R-3m GeSb2Te4(0001) on F-43m SiC(110) by r²SCAN+rVV10 with HSE06 band edges -> valence offset (film less substrate) 1.38 eV
F-43m AlP(110) on P-4m2 Si3Ge(112) [diamond structure (110)], fit 2 by r²SCAN+rVV10 with dielectric-dependent hybrid r²SCAN band edges (remark: this method missed its lab check) -> valence offset (film less substrate) -1.45 eV, conduction offset (film less substrate) 0.29 eV